Calculated properties

orthorhombic SrBr2·H2O in Pnma, No. 62
functional: r2SCAN+rVV10
volume of the conventional unit cell: 444.0 Å³
number of formula units Z: 4

orthorhombic MoO3 (molybdenum oxide) in Pna21, No. 33
functional: DFT-r2SCAN
unit cell volume (Z = 4): 217.1 Å³
volume per atom: 13.57 Å³

hexagonal AuAg3In2 intermetallic in P-6m2, No. 187
functional: DFT-PBEsol
unit cell volume (6 atoms): 111.0 Å³

Y6PdIn2 in P-62m
functional: DFT-PBEsol
volume of the conventional unit cell (Z = 1): 241.8 Å³

rhombohedral Ag2I6Te in R-3, No. 148
functional: rVV10
unit cell volume (hexagonal axes, 27 atoms): 971.3 Å³
volume per atom: 35.98 Å³

Zr4Co3NiGe4 in I-42m
functional: DFT-PBEsol
unit cell volume: 366.8 Å³
number of atoms in the cell: 24
volume per atom: 15.28 Å³

tetragonal Al3B2N4P in I-4m2, No. 119
functional: DFT-PBEsol
volume of the conventional unit cell: 195.5 Å³
number of atoms in the cell: 20

zinc-blende GaSb in F-43m
functional: DFT-PBE
unit cell volume (Z = 4): 240.2 Å³

tetragonal Au3SnSb2 (gold tin antimonide) in I4/mmm, No. 139
functional: DFT-PBEsol
unit cell volume (12 atoms): 271.2 Å³

monoclinic ordered Si0.5Sn0.5 in Cm, No. 8
functional: DFT-PBE
unit-cell volume (20 atoms): 554.5 Å³
volume per atom: 27.73 Å³

orthorhombic Cs2F8MgTl2Zn in Amm2, No. 38
functional: DFT-HSE06
cell volume V: 518.9 Å³
number of formula units Z: 2
volume per atom: 18.53 Å³

Ga3AlN4 in Cm
functional: GFN1-xTB (tight binding)
cell volume V: 225.3 Å³
number of atoms in the cell: 16

rhombohedral GdGaO3 (gadolinium gallium oxide) in R3c, No. 161
functional: DFT-PBEsol
cell volume (hexagonal axes): 336.6 Å³
number of atoms in the cell: 30

CaZn3In in I4mm
functional: MACE-MPA-0 (machine-learned potential)
unit cell volume: 213.9 Å³
number of formula units Z: 2
volume per atom: 21.39 Å³

Na2AgTl3S6 in C2/m
functional: DFT-r2SCAN
unit cell volume: 520.5 Å³
number of atoms in the cell: 24

hexagonal Ni4Cu7Ga intermetallic in P63, No. 173
functional: DFT-r2SCAN
cell volume V (Z = 2): 269.5 Å³
volume per atom: 11.23 Å³